* SrSb2F12 (P-1), F self-interstitial (F_i): r2SCAN+rVV10 with HSE06 band edges transition level above valence band (0/-1) 4.08 eV, transition level below conduction band (0/-1) 3.16 eV
* monoclinic ZrO2 (P21/c), Ge on Zr's site next to Ta on Zr's site: DFT-HSE06 transition level above valence band (+2/+1) 0.31 eV, transition level below conduction band (+2/+1) 4.89 eV, transition level above valence band (+1/-1) 3.58 eV, transition level below conduction band (+1/-1) 1.63 eV
* MgBeSi2P4 (I-4), vacant Be site (VBe): DFT-HSE06 transition level above valence band (+2/+1) 0.65 eV, transition level below conduction band (+2/+1) 1.32 eV, transition level above valence band (-1/-2) 1.05 eV, transition level below conduction band (-1/-2) 0.93 eV
* BaBi2O4 (C2/m), Cl at the O position (ClO), on the 4i (0.34, 0, 0.58) site: DFT-HSE06 (remark: further charges may be stable) transition level above valence band (+1/0) 3.69 eV, transition level below conduction band (+1/0) 0.03 eV
* olivine-type Mg2SiS4, S-on-Si antisite (SSi): r2SCAN with HSE06 band edges transition level above valence band (-2/-4) 3.52 eV, transition level below conduction band (-2/-4) 0.51 eV
* SrMg2N2 (P-3m1), Sr self-interstitial (Sr_i): DFT-HSE06 (remark: further charges may be stable) transition level above valence band (+2/+1) 2.86 eV, transition level below conduction band (+2/+1) 0.05 eV, transition level above valence band (+1/0) 2.90 eV, transition level below conduction band (+1/0) 0.01 eV
* antimony(III) sulfide (Sb2S3) (C2/m), P at the S position (PS), on the 4i (0.15, 0, 0.17) site: DFT-HSE06 transition level above valence band (+1/-1) 0.51 eV, transition level below conduction band (+1/-1) 1.26 eV
* 4H-carborundum, H–B complex (H_i–B_Si): DFT-r2SCAN transition level above valence band (0/-1) 2.65 eV
* CuPt-ordered GaAs0.5P0.5, vacant P site (VP): DFT-HSE06 (remark: further charges may be stable) transition level above valence band (+1/0) 0.74 eV, transition level below conduction band (+1/0) 1.11 eV, transition level above valence band (0/-1) 0.80 eV, transition level below conduction band (0/-1) 1.05 eV, transition level above valence band (-1/-3) 1.17 eV, transition level below conduction band (-1/-3) 0.68 eV
* ordered AgGa0.5Al0.5Se2 (I-4), H interstitial defect (H_i): r2SCAN+rVV10 with HSE06 band edges transition level above valence band (+1/-1) 1.29 eV, transition level below conduction band (+1/-1) 0.59 eV
* La2MgNiO6 (R-3), Zr at the La position (ZrLa): DFT-HSE06 (remark: further charges may be stable) transition level above valence band (+1/0) 1.37 eV, transition level below conduction band (+1/0) 1.30 eV
* delafossite silver indium oxide (R-3m), N at the O position (NO): r2SCAN with HSE06 band edges (remark: further charges may be stable) transition level above valence band (0/-1) 0.74 eV, transition level below conduction band (0/-1) 0.88 eV